Calculated properties

G0W0 from r2SCAN+U with spin-orbit coupling run on VIn3O6 in R-3, start: r²SCAN+U finished: splitting of the conduction edge between the spins by G0W0 from r2SCAN+U with spin-orbit coupling = 0.09 eV